First-principles data

SrSiO3 (Pm-3m); PBEsol; unit-cell volume: 48.94 Å³; number of atoms in the cell: 5